Computed values

Stillinger-Weber (force field) predicts that Cd2ZnSe2Te (I-4m2) has an incompressibility of 52 GPa.
r²SCAN + SOC gives C8H4CaO4 (P21/c) an energy separation of the spin-split valence bands of 0.00 meV, a linear spin-splitting coefficient for holes of 0.00 eV Å, a conduction-band spin splitting of 0.00 meV and a conduction-band spin-splitting coefficient α of 0.00 eV Å.
vdW-DF-C09 gives MgMn2Se2Te (Imm2) (on the lattice of MgZn2Se2Te) a maximum site-projected spin moment of 4.495 Bohr magnetons.
DFT (r2SCAN) predicts that V3W3Cr2 (Immm, #71) has a Cr-projected spin moment magnitude from a calculation with spin-orbit coupling of 0.63 Bohr magnetons.
hybrid DFT (HSE06) gives the random-alloy phase of Bi0.5Lu0.5VO4 (I4_1/a, #88) a calculated Eg (with SOC) of 3.40 eV.
DFT (r2SCAN) predicts that Li10B14O25Br2 (F23) has an E_above_hull of 0.0 meV atom⁻¹, a cohesive energy of 5.98 eV/atom and a ρ of 2.89 g/cm^3.
DFT (r2SCAN) gives BaRu2GeP (I4mm, #107) a ρ0λ along c of 16.21 10⁻¹⁶ Ω m².
DFT-PBEsol gives MgCaO2 (R-3m, #166) a volume of 11.4 Å³/atom.
DFT (r2SCAN) predicts that Pd8Al11 (P3m1, #156) has a calculated energy gap of 0.00 eV.
DFT-PBEsol predicts that tantalum at the hafnium position in Hf2Pd9Sn (P4/mmm, #123) (substituted fraction x = 1/4) has a density of states within about 0.4 eV of the Fermi energy of 0.296 states/eV per atom.
r²SCAN+rVV10 with HSE06 band edges gives the Na3As(10-11) (P6_3/mmc)/RbBr(100) (Fm-3m) interface a band offset VBM(Na3As) − VBM(RbBr) of 4.11 eV and a band offset CBM(Na3As) − CBM(RbBr) of -0.530 eV.
PET-MAD-S 1.6 (machine-learned potential) gives Ti2CSi MAX phase (+1.5% biaxial strain parallel to (0001)) a lowest Γ-point phonon frequency excluding acoustic modes (imaginary reported as negative) of 122.1 cm^-1.
DFT (r2SCAN) gives Rh5PtZn6 (Cmmm, #65) an elastic constant C11 of 326 GPa, an elastic constant C12 of 103 GPa, an elastic constant C13 of 161 GPa, an elastic constant C22 of 326 GPa, an elastic constant C23 of 161 GPa and an elastic constant C33 of 267 GPa.
DFT (r2SCAN) predicts that Ni9IrGe2 (P4/mmm, #123) has a plasma frequency ωp of 3.48 eV, an rms Fermi velocity ⟨v_F²⟩^(1/2) of 2.46 ×10⁵ m/s, a figure of merit ρ0λ of 13.0 ×10⁻¹⁶ Ω m², a smallest principal plasma frequency of 2.92 eV, a maximum plasma frequency of 3.72 eV and a ρλ along the most favorable axis of 11.0 ×10⁻¹⁶ Ω m².
DFT (r2SCAN) predicts that CaYRu2Si2 (P4mm, #99) has an electric field gradient (EFG) Vzz at ruthenium nuclei of 8.61 ×10²¹ V/m², an asymmetry parameter of the electric field gradient at Ru of 0.13, a size of the Ru NMR quadrupolar coupling CQ of 95.7 MHz and a frequency of the uppermost Ru NQR line of 28.6 MHz.
r²SCAN + SOC predicts that free holes in wadeite-type K2Si4O9 has a 300 K Seebeck coefficient when doped to 1e+18 carriers per cubic centimeter of 696 μV K⁻¹, a 300 K Seebeck coefficient when doped to 1e+19 carriers per cubic centimeter of 497 μV K⁻¹, a 300 K Seebeck coefficient when doped to 1e+20 carriers per cubic centimeter of 301 μV K⁻¹ and a 300 K Seebeck coefficient when doped to 1e+21 carriers per cubic centimeter of 120 μV K⁻¹.
r²SCAN+rVV10 with HSE06 band edges predicts that the Ta2O5(110) (C2/c)/AgGaSe2(101) (I-42d) interface has a band offset VBM(Ta2O5) − VBM(AgGaSe2) of -2.60 eV and a band offset CBM(Ta2O5) − CBM(AgGaSe2) of 0.70 eV.
PET-OMat-S (machine-learned potential) gives SrZnCu2As2 (P-3m1, #164) a lowest Γ-point phonon frequency excluding acoustic modes (imaginary reported as negative) of 37.72 cm^-1.
r²SCAN+U gives Pu2Br3Cl (C2/m, #12) a valence band edge splitting ΔEv between spin channels of 4.27 eV and a CBM offset between the two spin channels of 0.51 eV.
r²SCAN+rVV10 gives a film of SiTe2(0001) (P-3m1) on LaCu2(0001) (P6/mmm) a work of separation of 1.93 J m⁻², a closest atomic contact across the interface of 3.06 Å and a contact potential difference Φ(SiTe2) − Φ(LaCu2) of 2.27 eV.
DFT (r2SCAN) predicts that CaMgCu (P2_1/c, #14) has a plasma frequency ωp of 3.98 eV, an rms Fermi velocity ⟨v_F²⟩^(1/2) of 5.24 ×10⁵ m/s, a figure of merit ρ0λ of 17.6 ×10⁻¹⁶ Ω m², a smallest principal plasma frequency of 3.58 eV, a maximum plasma frequency of 4.56 eV and a ρλ along the most favorable axis of 14.3 ×10⁻¹⁶ Ω m².
DFT (r2SCAN) gives LaPt2 on GaN(0001) an interfacial energy γ of 1.35 J m⁻².
r²SCAN + SOC gives free holes in Sr4Bi2O (P2_1/m, #11) (remark: The undoped crystal's own electrons and holes change the coefficient by 10 μV/K or more up to 10¹⁹ per cm³ at 600 K and up to 10²⁰ at 900 K, and the second set's often at heavier doping and lower temperature too. Those values, of which some even have their sign reversed, hang on the gap, and on giving electrons and holes the same relaxation time. r2SCAN usually makes a gap too narrow. HSE06 gives these bands a gap of 0.14 eV) a max. power factor/τ (Seebeck magnitude ≥ 100 μV/K, T = 300 K) of 3.1 ×10¹⁰ W/(m K² s).
r²SCAN+U predicts that Sr6Ni5O15 (R32) has a largest phonon frequency in the Brillouin zone of 692 cm^-1, a highest long-wavelength LO phonon frequency ωLO of 681 cm^-1, a phonon band center of 339 cm^-1, a θD (from mean phonon frequency) of 649 K, a width of the widest forbidden frequency range between phonon bands of 49 cm^-1 and an E_ZPE of 63.0 meV atom⁻¹.